* macedonite (PTO): DFT (PBEsol) unit cell volume (Z = 1) 62.93 Å³
* SrFe2OS2 [Pmmn, orthorhombic]: DFT (r2SCAN) conventional cell volume (12 atoms) 224.9 Å³
* C9H16B9CoP2 [P-1, triclinic]: r²SCAN+rVV10 volume of the unit cell (Z = 2) 716.3 Å³, volume per atom 9.680 Å³
* Mo3TiS5Se3 [P3m1, trigonal]: rVV10 cell volume (Z = 1) 235.5 Å³, volume per atom 19.63 Å³